HSE run on PbS2 [P42/mnm] finished: volume of the conventional unit cell = 158.7 Å³, number of atoms in the cell = 6
r²SCAN run on MgBeSnSiN4 [Pc] finished: unit cell volume = 172.5 Å³, number of formula units Z = 2